DFT results

| crystal | symmetry | case | method | CBM depth below vacuum [eV] |
|---|---|---|---|---|
| GaAlO3 | R3c | (11-20) surface, 9.8 Å film | PBE+D3(BJ) | 4.9 |